First-principles data

Ca₄Ir₂RuPtN₄ (Fmmm, #69) | PET-OMat-S (machine-learned potential) | conventional cell volume: 804.5 Å³ | number of atoms in the cell: 48 | volume per atom: 16.76 Å³
SbP₈ (P1̄, #2) | r²SCAN+rVV10 | conventional cell volume (Z = 4): 776.9 Å³
AlScN2 (C2/m) | hybrid DFT (HSE06) | conventional cell volume: 237.0 Å³ | number of formula units Z: 6 | volume per atom: 9.876 Å³
Co₆BP (C2, #5) | DFT (PBE) | conventional cell volume: 320.0 Å³ | number of formula units Z: 4 | volume per atom: 10.00 Å³
CuSnAl (Fmmm, #69) | DFT-LDA | conventional cell volume (24 atoms): 407.0 Å³
ScHf₃Si₄ (Pmm2, #25) | DFT (r2SCAN) | conventional cell volume (Z = 1): 136.7 Å³
BiSb₃P₄Te₄ (P1, #1) | vdW-DF2 (remark: doubtful: it relaxed to a cell whose proportions differ from the given one's by over 8%) | conventional cell volume (12 atoms): 450.8 Å³ | volume per atom: 37.56 Å³
Ni₇GaAs₂ (I4/mmm, #139) | MS-B86bl | conventional cell volume: 246.1 Å³ | number of formula units Z: 2